First-principles data

crystal; symmetry; functional; remark; result
KOsOBr4; C2/m; vdW-DF-cx; doubtful; "volume of the unit cell (14 atoms) 345.7 Å³; volume per atom 24.69 Å³"
Ta2Mo3; R-3m; PET-OMat-S (machine-learned potential); -; "conventional cell volume (hexagonal axes) 249.8 Å³; number of formula units Z 3; volume per atom 16.66 Å³"
Mg2Cd2HgTe3Se2; C2; r²SCAN; -; "volume of the unit cell 638.4 Å³; number of formula units Z 2; volume per atom 31.92 Å³"
Rb4HgBi2; R-3m; r2SCAN+rVV10; -; unit-cell volume (hexagonal axes, Z = 3) 1054 Å³
ZrSnO4; I4_1md; r²SCAN; -; "cell volume V (Z = 4) 300.4 Å³; volume per atom 12.52 Å³"
Hf3Ta2N3; I4/mmm; r²SCAN; -; "cell volume 214.7 Å³; number of atoms in the cell 16; volume per atom 13.42 Å³"
CaCuAg; Imma; GGA-PBEsol; -; unit-cell volume (Z = 4) 227.7 Å³
ZnMg3S4; Fmm2; r²SCAN; -; "unit cell volume 697.8 Å³; number of formula units Z 4; volume per atom 21.81 Å³"
KLaSe2; P63/mmc; r2SCAN+rVV10; -; "unit cell volume (8 atoms) 255.8 Å³; volume per atom 31.97 Å³"
T′-lanthanum cuprate; -; GGA-PBEsol; -; unit-cell volume (14 atoms) 196.1 Å³
Zn2CdAl2; I4/mmm; HSE; -; unit cell volume (Z = 2) 185.5 Å³
barium orthostannate; I4/mmm; vdW-DF; -; unit cell volume (Z = 2) 250.4 Å³